Simulation summary

Calculations on NaCuZr₂F₁₁ [P1̄] with DFT-HSE06 yield a largest sphere-integrated Cu moment magnitude of 0.84 μB.